{"compound": "C20H15ClN2O", "space_group": "P-1", "method": "r2SCAN+rVV10", "distance to the convex hull [meV per atom]": 184, "E_coh [eV/atom]": 5.30, "ρ_calc [g/cm^3]": 1.46}
{"compound": "Ag8SiSe6 argyrodite", "space_group": "Pmn21", "observed": "Ag8SiSe6 (cubic): density 7.06 g/cm³ (298 K, calculated from X-ray cell)", "method": "r2SCAN meta-GGA", "distance to the convex hull [meV per atom]": 0.0, "E_coh [eV/atom]": 3.10, "ρ_calc [g/cm^3]": 6.84}